Computed values

Within r²SCAN, orthorhombic CaMg$_2$Zn (space group Cmcm, no. 63) is found to have a resistivity times mean free path along worst axis of 20.3 ×10⁻¹⁶ Ω m². La2PtGa (space group P21/m) was studied in r²SCAN, where its resistivity times mean free path along worst axis equals 28.3 ×10⁻¹⁶ Ω m². hexagonal CeZn$_5$ (space group P6/mmm, no. 191) was studied in r²SCAN, where its resistivity times mean free path along worst axis equals 23.6 ×10⁻¹⁶ Ω m². Within r²SCAN, orthorhombic Ca$_2$AgAu (space group Pmc2$_1$, no. 26) is found to have a resistivity times mean free path along worst axis of 25.2 ×10⁻¹⁶ Ω m². Within r²SCAN, orthorhombic Rh$_2$GeSb (space group Pmc2$_1$, no. 26) is found to have a resistivity times mean free path along worst axis of 57.3 ×10⁻¹⁶ Ω m². hexagonal Ti$_3$Mn$_3$Ge$_2$Si (space group P-62m, no. 189) was studied in r²SCAN, where its resistivity times mean free path along worst axis equals 58.6 ×10⁻¹⁶ Ω m² and its spin polarisation of current equals 44 %. rhombohedral LaNi$_3$ (space group R-3m, no. 166) was studied in r²SCAN, where its resistivity times mean free path along worst axis equals 27.0 ×10⁻¹⁶ Ω m² and its spin polarisation of current equals 21 %. Within r²SCAN, trigonal LaMgNi$_2$Ge$_2$ (space group P-3m1, no. 164) is found to have a resistivity times mean free path along worst axis of 19.2 ×10⁻¹⁶ Ω m². Within r²SCAN, tetragonal Sr$_2$ZrPt$_4$Sn$_3$ (space group P-4m2, no. 115) is found to have a resistivity times mean free path along worst axis of 71.2 ×10⁻¹⁶ Ω m². Within r²SCAN, TaMn12 (space group Fmm2) is found to have a resistivity times mean free path along worst axis of 58.7 ×10⁻¹⁶ Ω m² and a spin polarisation of current of 4 %. hexagonal Pd$_6$In$_2$Sb (space group P-62m, no. 189) was studied in r²SCAN, where its resistivity times mean free path along worst axis equals 16.8 ×10⁻¹⁶ Ω m². tetragonal Sc$_2$CoPd (space group P4/mmm, no. 123) was studied in r²SCAN, where its resistivity times mean free path along worst axis equals 15.3 ×10⁻¹⁶ Ω m² and its spin polarisation of current equals 40 %. orthorhombic Ho$_2$AlSi$_2$ (space group Immm, no. 71) was studied in r²SCAN, where its resistivity times mean free path along worst axis equals 25.9 ×10⁻¹⁶ Ω m². monoclinic Zr$_4$CoNiBi$_2$ (space group Pm, no. 6) was studied in r²SCAN, where its resistivity times mean free path along worst axis equals 40.9 ×10⁻¹⁶ Ω m². Mg7In2 (space group P-31m) was studied in r²SCAN, where its resistivity times mean free path along worst axis equals 14.5 ×10⁻¹⁶ Ω m². tetragonal LaY$_3$Ag$_4$ (space group P4/mmm, no. 123) was studied in r²SCAN, where its resistivity times mean free path along worst axis equals 15.2 ×10⁻¹⁶ Ω m².